First-principles data

HSE06 predicts that magnesium selenide (MgSe) (I4̄3d, #220) has a calculated smallest direct gap of 2.98 eV and a calculated band gap including spin-orbit coupling of 2.89 eV. Experimentally, MgSe (zinc blende, F-43m) has a band gap of 4.05 eV (300 K).